Calculated properties

BHf₂Lu₂S₃ (space group P-3m1)
functional: GGA-PBE
volume: 17.8 A^3/atom

CGe, 2D sheet
functional: HSE
calculated minimum direct energy gap: 2.908 eV

CuIrSc₂ (space group Fm-3m)
functional: r²SCAN
density: 8.58 g/cm³
energy relative to competing phases: -16 meV per atom
E_coh: 5.51 eV atom⁻¹
electronic density of states at the Fermi level N(E_F): 0.52 per eV per atom

AlPt (space group I4₁/amd)
functional: GGA-PBEsol
density: 12.83 g/cm³
average distance from each atom to its closest neighbor: 2.607 angstrom
lattice parameter a: 3.687 angstrom
cell parameter along the c axis: 8.461 angstrom
avg. NN distance at the Al site (12 neighbors): 2.739 angstrom
experimental value: AlPt (P213): density 12.8 g/cm³ (X-ray)

AgAl₅MoW (space group P4/mmm)
functional: GGA-PBEsol
remark: without LO-TO splitting
highest phonon wavenumber at q = 0 (without LO–TO splitting): 357 cm⁻¹

CrCoB (space group Pnma), no spin
functional: r²SCAN
density: 7.65 g/cm³
E_coh: 4.98 eV atom⁻¹
electronic density of states at the Fermi level N(E_F): 0.42 per eV per atom

Co₃O₆Pd₂Pt (space group C2/m), (100) facet, film 19.0 angstroms in thickness
functional: LDA
average distance from each atom to its closest neighbor: 1.860 angstrom
distance between the top and bottom atomic planes of the slab: 18.52 angstrom
shortest interatomic contact: 1.666 angstrom

MoSSe, 2D sheet, 180°-twisted bilayer with S in the hollow position
functional: vdW-DF-C09
bilayer binding energy: 0.466 J m-2

MgAg2Zn (space group Fm-3m)
functional: GGA-PBEsol
DOS near E_F (about ±0.2 eV): 0.259 states/eV per atom
average electron speed at the Fermi level: 13.42 10⁵ m/s
Hill shear modulus: 28.14 GPa
aggregate Young's modulus Y (VRH): 76.66 GPa
second-order elastic constant C11: 103.1 GPa
second-order elastic constant C12: 87.37 GPa

Au₃Eu (space group P6₃/mmc)
functional: r²SCAN
E_form: -0.65 eV atom⁻¹

Ca in a 800 nm thick Ga₁₄In₂₂N₃₆ layer doped to 4 × 10¹⁷ cm⁻³
functional: HSE06 multiphonon and radiative capture in SRH statistics
log10 of the trap-assisted (SRH) recombination lifetime: -9.42 s

GaTeI (space group Pnnm)
functional: r²SCAN+rVV10
largest principal effective mass of holes: 38.89 m₀
splitting between the top two valence bands at the VBM: 0.01 eV
minimum interband spacing to the next-higher band over near-edge electron states: 0.00 eV
minimum splitting between the top two valence bands near the VBM: 0.00 eV
splitting between the spin-up and spin-down conduction band minima: 0.00 eV
absolute VBM offset between spin channels: 0.00 eV

CdClO₂Tl (space group P-3m1)
functional: rev-vdW-DF2
calculated difference between the minimum direct gap and the fundamental band gap of the freestanding monolayer: 0.00 eV
single-layer E_vac − E_VBM (E_vac − E_F for a metal): 8.09 eV
work function difference ΔΦ between the two faces of a free-standing layer: 0.00 eV
calculated band gap increase from bulk to freestanding monolayer: 0.16 eV
total magnetic moment per area of an isolated single layer: 0 μB per nm²

Cs2HfI6 (space group Fm-3m)
functional: GGA-PBEsol
Hill shear modulus: 6.02 GPa
aggregate Young's modulus Y (VRH): 15.25 GPa
second-order elastic constant C11: 16.34 GPa
second-order elastic constant C12: 8.16 GPa
second-order elastic constant C44: 7.81 GPa

Br₄Cl₃F (space group Amm2)
functional: HSE
calculated energy gap: 2.80 eV

Cu (space group Fm-3m)
functional: SevenNet-l3i5 (machine-learned potential)
Hill shear modulus: 40.26 GPa
aggregate Young's modulus Y (VRH): 111.2 GPa
second-order elastic constant C11: 182.6 GPa
second-order elastic constant C12: 141.8 GPa
second-order elastic constant C44: 63.27 GPa
Hill-averaged Poisson ratio: 0.381
experimental value: shear modulus 46 GPa (99.90% pure), Young's modulus 130 GPa (fcc), C11 166.1 GPa (fcc, single crystal, 298 K, adiabatic), C12 121 GPa (fcc, single crystal), C44 75.4 GPa (single crystal, 298 K, adiabatic), Poisson's ratio 0.34 (isotropic)